Q: What does r2SCAN+rVV10 give for LaPSeS3 (space group No. 110)?
A: The largest Brillouin figure n⁷p²/ρv is 1162 10⁻⁹ m² s/kg, the change of the mean refractive index with pressure is 29.39 10⁻³ per GPa, the largest stress-optic coefficient is 13.76 per TPa and the largest acousto-optic figure of merit for longitudinal sound is 40.01 10⁻¹⁵ s³/kg.

Q: What does r2SCAN+rVV10 give for adamite (Zn2(AsO4)(OH))?
A: The largest Brillouin figure n⁷p²/ρv is 37.5 10⁻⁹ m² s/kg, the change of the mean refractive index with pressure is 2.15 10⁻³ per GPa, the largest stress-optic coefficient is 7.2 per TPa and the largest acousto-optic figure of merit for longitudinal sound is 0.98 10⁻¹⁵ s³/kg.

Task: estimate the r2SCAN+rVV10 result for Ba2SbCl (space group R-3m).
Answer: largest Brillouin figure n⁷p²/ρv 2423.1 10⁻⁹ m² s/kg, change of the mean refractive index with pressure 72.03 10⁻³ per GPa and largest stress-optic coefficient 132.51 per TPa

Task: estimate the r2SCAN+rVV10 result for Cs3Hg2Cl7 (space group No. 139).
Answer: largest Brillouin figure n⁷p²/ρv 283.7 10⁻⁹ m² s/kg, change of the mean refractive index with pressure 17.63 10⁻³ per GPa, largest stress-optic coefficient 29.43 per TPa and largest acousto-optic figure of merit for longitudinal sound 26.8 10⁻¹⁵ s³/kg

Q: What does r2SCAN+rVV10 give for CsLaZnTe3 (space group No. 63)?
A: The largest Brillouin figure n⁷p²/ρv is 1392.2 10⁻⁹ m² s/kg, the change of the mean refractive index with pressure is 59.44 10⁻³ per GPa, the largest stress-optic coefficient is 23.62 per TPa and the largest acousto-optic figure of merit for longitudinal sound is 212.9 10⁻¹⁵ s³/kg.

Task: estimate the r2SCAN+rVV10 result for Cs2NaAlH6 (space group No. 225).
Answer: largest Brillouin figure n⁷p²/ρv 144 10⁻⁹ m² s/kg, change of the mean refractive index with pressure 14.68 10⁻³ per GPa, largest stress-optic coefficient 11.8 per TPa and largest acousto-optic figure of merit for longitudinal sound 6.65 10⁻¹⁵ s³/kg